First-principles data

compound  symmetry  system  method  remark  result
C2N2NbZr3  R-3m  -  r2SCAN  -  temperature coefficient of resistivity at 300 K 0.44 % per K; ρ(77 K) 2.1 μΩ-cm; electrical resistivity ρ at 300 K of a 8 nm wire oriented along the most favourable of the three axes 33 μΩ-cm; 300 K current-weighted mean free path of conduction electrons 4.7 nm; Drude scattering time τ at 300 K 5.6 fs; electronic thermal conductivity from the Wiedemann–Franz law at 300 K 32 W m⁻¹ K⁻¹
Pd4Zn4Zr3  Immm  -  r2SCAN  -  DOS at the Fermi level 0.65 per eV per atom
amorphous La0.1818Si0.1818O0.6364  -  Si_O defect, site-averaged  HSE06  this method missed its lab check; a learned potential made the glass  E_t − E_V, vertical transition -1 → 0 3.00 eV; E_CBM − ε_vert(-1→0) 2.83 eV; E_t − E_V, vertical transition -1 → -2 5.58 eV; E_CBM − ε_vert(-1→-2) 0.25 eV; E_t − E_V, vertical transition -2 → -1 3.09 eV; E_CBM − ε_vert(-2→-1) 2.75 eV
Co2FeAl  Fm-3m  Ge substituting for Al, 1 in 8  PBEsol  -  net μ_spin per cell 40.35 Bohr magnetons; maximum site-projected spin moment 2.761 Bohr magnetons
Rb2PdF6  Fm-3m  -  HSE06  -  calculated min. direct gap 4.61 eV; calculated band gap with SOC 4.52 eV
Cr7Mo  R-3m  -  r2SCAN  -  shortest Cr–Cr distance 2.56 Å; nearest-neighbour Mo–Cr distance 2.59 Å
MnN3Y2  Immm  -  r2SCAN  -  single-crystal elastic constant C44 168 GPa; single-crystal elastic constant C55 80.6 GPa; single-crystal elastic constant C66 84.9 GPa
GaSe3Y  R3m  -  rev-vdW-DF2  -  formation enthalpy -1.23 eV/atom